Simulation summary

## Cu2TiF6 (P-31m)
r²SCAN+U results
calculated density: 4.53 g/cm^3
E_compound − E_competing phases: 113 meV/atom

## rhombohedral BiInSe3 (R3m, #160)
r²SCAN+rVV10 results
calculated density: 6.33 g/cm^3
E_compound − E_competing phases: 32 meV/atom
cohesive energy (E_coh): 3.18 eV atom⁻¹

## tetragonal RaGaReN4 (I-4, #82)
r2SCAN results
calculated density: 6.77 g/cm^3
E_compound − E_competing phases: 48 meV/atom
cohesive energy (E_coh): 5.01 eV atom⁻¹

## orthorhombic NiMnS2 (Pmma, #51)
r2SCAN results
calculated density: 4.77 g/cm^3
E_compound − E_competing phases: 41 meV/atom
cohesive energy (E_coh): 4.21 eV atom⁻¹

## La3Y3FeSb2 (P-62m)
r2SCAN results
calculated density: 5.96 g/cm^3
E_compound − E_competing phases: 22 meV/atom
cohesive energy (E_coh): 4.45 eV atom⁻¹
total density of states (TDOS) at E_F: 0.43 per eV per atom

## orthorhombic Na2AuIn (Cmcm, #63)
r2SCAN results
calculated density: 6.00 g/cm^3
cohesive energy (E_coh): 2.24 eV atom⁻¹
total density of states (TDOS) at E_F: 0.372 per eV per atom

## orthorhombic Na2TiCl4 (Pbam, #55)
r2SCAN results
calculated density: 2.48 g/cm^3
E_compound − E_competing phases: 24 meV/atom
cohesive energy (E_coh): 3.67 eV atom⁻¹

## rhombohedral Li4MgCo3O8 (R-3m, #166)
r²SCAN+U results
calculated density: 4.54 g/cm^3
E_compound − E_competing phases: 21 meV/atom